{"formula": "CaO", "sg": "#194", "xc": "r2SCAN meta-GGA", "volume of the conventional unit cell [Å³]": 55.52, "number of atoms in the cell": 4}
{"formula": "Hf5NiSb3", "sg": "P63/mcm", "xc": "r2SCAN meta-GGA", "cell volume V (Z = 2) [Å³]": 359.1}
{"formula": "Y4Ag2ZnGa", "sg": "#166", "xc": "DFT (PBEsol)", "cell volume (hexagonal axes) [Å³]": 542.9, "number of atoms in the cell": 24}
{"formula": "In2SnSe", "sg": "#31", "xc": "PET-OMAD-S (machine-learned potential)", "cell volume V (Z = 2) [Å³]": 258.0}
{"formula": "hcp Pd", "xc": "CHGNet 0.3.0 (machine-learned potential)", "unit cell volume (2 atoms) [Å³]": 30.81}
{"formula": "Rb2AsOF5", "sg": "#107", "xc": "HSE06 hybrid DFT", "unit cell volume (Z = 2) [Å³]": 329.6, "volume per atom [Å³]": 18.31}
{"formula": "Mn6Ru6Ga3Ge", "sg": "#166", "xc": "r2SCAN meta-GGA", "volume of the unit cell (hexagonal axes, 48 atoms) [Å³]": 644.2}
{"formula": "YVB4", "sg": "#191", "xc": "PET-OMat-S (machine-learned potential)", "unit cell volume [Å³]": 58.22, "number of atoms in the cell": 6, "volume per atom [Å³]": 9.704}
{"formula": "RbO2", "sg": "Immm", "xc": "r2SCAN meta-GGA", "unit cell volume [Å³]": 117.7, "number of atoms in the cell": 6}
{"formula": "BiSb3S2Se4", "sg": "#6", "xc": "rVV10", "volume of the unit cell [Å³]": 277.9, "number of atoms in the cell": 10}
{"formula": "MgAl2S4", "sg": "#122", "xc": "r2SCAN meta-GGA", "unit-cell volume (28 atoms) [Å³]": 580.2}
{"formula": "RbNaTiF6", "sg": "#149", "xc": "r2SCAN meta-GGA", "conventional cell volume [Å³]": 160.1, "number of atoms in the cell": 9}
{"formula": "Sc6C2S", "sg": "#162", "xc": "r2SCAN meta-GGA", "unit-cell volume (Z = 1) [Å³]": 170.8}
{"formula": "Y2MgIn9", "sg": "#123", "xc": "r2SCAN meta-GGA", "volume of the unit cell (12 atoms) [Å³]": 293.4}
{"formula": "B1 InN", "xc": "DFT (PBE)", "conventional cell volume (Z = 4) [Å³]": 104.6, "volume per atom [Å³]": 13.08}
{"formula": "AlAsO4", "sg": "P3121", "xc": "r2SCAN+D4", "unit cell volume [Å³]": 241.5, "number of formula units Z": 3}
{"formula": "AgHg2AlTe4", "sg": "#31", "xc": "HSE06+D3", "unit cell volume [Å³]": 500.3, "number of formula units Z": 2}
{"formula": "SrPb3", "sg": "#221", "xc": "MACE-MPA-0 (machine-learned potential)", "unit cell volume [Å³]": 128.5, "number of formula units Z": 1}
{"formula": "Ir4Pt", "sg": "#87", "xc": "MS-PBEl", "volume of the conventional unit cell (10 atoms) [Å³]": 141.1}
{"formula": "AgPd2AuIn2", "sg": "#156", "xc": "PET-OMAD-S (machine-learned potential)", "unit cell volume (Z = 1) [Å³]": 102.1}
{"formula": "Fe5SiB2", "sg": "#140", "xc": "r2SCAN meta-GGA", "cell volume [Å³]": 315.8, "number of formula units Z": 4}
{"formula": "PtOSe", "sg": "P3m1", "xc": "rev-vdW-DF2", "conventional cell volume (3 atoms) [Å³]": 45.24}
{"formula": "LiIn2AsSe2", "sg": "#119", "xc": "r2SCAN+rVV10", "unit cell volume (Z = 2) [Å³]": 318.6}
{"formula": "Na2SO4", "sg": "#122", "xc": "DFT (PBE)", "volume of the unit cell (Z = 4) [Å³]": 409.6, "volume per atom [Å³]": 14.63}
{"formula": "CoRu7", "sg": "#225", "xc": "DFT (PBEsol)", "unit-cell volume (32 atoms) [Å³]": 416.1}
{"formula": "BiVO4", "sg": "#125", "xc": "PBE+U", "volume of the unit cell (Z = 2) [Å³]": 156.2, "volume per atom [Å³]": 13.02}
{"formula": "CrCo5", "sg": "#189", "xc": "DFT (PBEsol)", "remark": "doubtful", "cell volume [Å³]": 61.48, "number of atoms in the cell": 6, "volume per atom [Å³]": 10.25}
{"formula": "CuAu-ordered Ga2AsP", "sg": "#115", "xc": "PW91", "conventional cell volume [Å³]": 88.84, "number of formula units Z": 1, "volume per atom [Å³]": 22.21}
{"formula": "ZnGa2S2Se2", "sg": "#35", "xc": "SevenNet-0+D3(BJ) (machine-learned potential)", "unit cell volume [Å³]": 309.6, "number of formula units Z": 2, "volume per atom [Å³]": 22.11}
{"formula": "W2RuAl5", "sg": "#123", "xc": "AM05", "conventional cell volume (8 atoms) [Å³]": 116.9, "volume per atom [Å³]": 14.62}
{"formula": "ZnGa2AlGeN5", "sg": "#1", "xc": "r2SCANh", "cell volume V [Å³]": 221.8, "number of atoms in the cell": 20, "volume per atom [Å³]": 11.09}
{"formula": "Au2InSb", "sg": "#123", "xc": "DFT (PBE)", "unit cell volume [Å³]": 88.33, "number of formula units Z": 1, "volume per atom [Å³]": 22.08}